Cs2PbSnBr6 (Fm-3m) / DFT (r2SCAN) / unit cell volume (40 atoms): 1628 Å³ / volume per atom: 40.70 Å³